Simulation summary

Within DFT-r2SCAN, cubic Co1 Cu1 (space group Pm-3m) is found to have a volume of 11 Å³ per atom.

Within DFT-PBEsol, monoclinic Ag1 Pt3 Rh4 (space group P2/m) is found to have a volume of 15 Å³ per atom.